formula	symmetry	theory	remark	result
tetragonal Zr-Ag-Cu compound ZrAgCu	#107	WC	-	unit cell volume (6 atoms) 99.32 Å³
orthorhombic K-Cu-Bi compound K2CuBi	#63	DFT-r2SCAN	-	unit cell volume (Z = 4) 545.3 Å³
monoclinic HgIn2Se2Te2	#5	r2SCAN+rVV10	-	unit cell volume (Z = 2) 447.5 Å³
hexagonal scandium silver germanide ScAgGe	#189	DFT-PBEsol	-	unit cell volume 160.5 Å³; number of formula units Z 3; volume per atom 17.83 Å³
monoclinic magnesium cadmium zinc oxide MgCd2ZnO4	#6	DFT-PBEsol	-	unit cell volume 110.2 Å³; number of formula units Z 1; volume per atom 13.78 Å³
tetragonal LiNd2Te8Se2	#115	vdW-DF3-opt2	-	unit cell volume (13 atoms) 381.9 Å³
half-Heusler TaCoSn	-	DFT-r2SCAN	-	unit cell volume 207.4 Å³; number of formula units Z 4
rhombohedral La2PTe	#166	SevenNet-l3i5 (machine-learned potential)	-	unit cell volume (hexagonal axes) 371.9 Å³; number of atoms in the cell 12
trigonal silver gallium aluminum oxide Ag2GaAlO4	#164	MACE-MPA-0 (machine-learned potential)	-	unit cell volume 96.13 Å³; number of formula units Z 1; volume per atom 12.02 Å³
hexagonal potassium tin antimonide KSnSb	#186	r2SCAN+rVV10	-	unit cell volume 215.6 Å³; number of atoms in the cell 6
B12PbSn	P4/mmm	DFT-PBE	-	unit cell volume (Z = 1) 149.4 Å³
cubic Li-Ni-Bi compound LiNiBi	#216	r2SCAN+rVV10	-	unit cell volume 217.7 Å³; number of formula units Z 4
orthorhombic Zr2Si3C5	#44	DFT-r2SCAN	-	unit cell volume (Z = 2) 233.9 Å³
tetragonal niobium molybdenum oxide NbMoO4	#119	DFT-PBEsol	-	unit cell volume (12 atoms) 133.1 Å³; volume per atom 11.09 Å³
hexagonal Zr-Zn-Cu compound ZrZnCu	#187	MACE-MPA-0 (machine-learned potential)	-	unit cell volume (3 atoms) 49.47 Å³
orthorhombic lanthanum molybdenum nitride La2MoN3	#71	DFT-r2SCAN	-	unit cell volume (12 atoms) 190.2 Å³; volume per atom 15.85 Å³
cubic barium scandium vanadium oxide Ba2ScVO6	#225	DFT-r2SCAN	-	unit cell volume (40 atoms) 522.9 Å³
EuGe2-type strontium digermanide	-	DFT-PBE	-	unit cell volume 78.00 Å³; number of formula units Z 1
tetragonal Ba-Mg compound Ba4Mg3	#139	DFT-PBEsol	-	unit cell volume 596.0 Å³; number of formula units Z 2; volume per atom 42.57 Å³
WMoRhRu	Pmmm	MACE-MPA-0 (machine-learned potential)	-	unit cell volume 59.79 Å³; number of atoms in the cell 4
Pb4S3Se	P4/mmm	SCAN+rVV10	-	unit cell volume 214.9 Å³; number of formula units Z 1
MoRu2Ni	P4/mmm	DFT-r2SCAN	-	unit cell volume (Z = 1) 53.08 Å³
tetragonal Zr2GeAsTe2	#115	rVV10	-	unit cell volume (6 atoms) 138.2 Å³; volume per atom 23.04 Å³
monoclinic Fe-Ir-Rh-Pt compound Fe2Ir2Rh2Pt3	#8	DFT-PBEsol	not the ground state	unit cell volume 247.3 Å³; number of atoms in the cell 18; volume per atom 13.74 Å³
B6As5Sb	Pm	GFN1-xTB (tight binding)	-	unit cell volume 162.9 Å³; number of formula units Z 1; volume per atom 13.57 Å³
tetragonal calcium zinc manganese oxide CaZnMnO4	#107	SevenNet-l3i5 (machine-learned potential)	-	unit cell volume (14 atoms) 160.5 Å³
orthorhombic Nb-Pt compound Nb2Pt3	#71	DFT-r2SCAN	-	unit cell volume (10 atoms) 160.5 Å³; volume per atom 16.05 Å³
rhombohedral CdSc4Sb4Se	#160	DFT-r2SCAN	-	unit cell volume (hexagonal axes, 30 atoms) 1035 Å³
tetragonal molybdenum indium aluminum antimonide MoIn15Al16Sb32	#111	r2SCAN+rVV10	-	unit cell volume (Z = 1) 2026 Å³
SrMg2La	Fm-3m	DFT-r2SCAN	-	unit cell volume (16 atoms) 543.1 Å³
VCo2	P-3m1	DFT-PBEsol	-	unit cell volume 33.14 Å³; number of atoms in the cell 3; volume per atom 11.05 Å³
monoclinic lithium lanthanum bismuth telluride Li2LaBiTe4	#10	PET-OMAD-S (machine-learned potential)	-	unit cell volume (8 atoms) 233.6 Å³